First-principles data

formula  space group  system  functional  energy position of the topmost occupied 4f state from r²SCAN+U [eV]  lowest empty 4f level in r2SCAN+U [eV]
CeAl3C3  P6_3/mmc, #194  U: 5, valence: 3  r2SCAN+U, with Ce³⁺ and U = 5 eV  -1.5  3.9
Eu4Ti3O10  I4/mmm, #139  U: 5, valence: 2  r2SCAN+U, with Eu²⁺ and U = 5 eV  2.0  12.5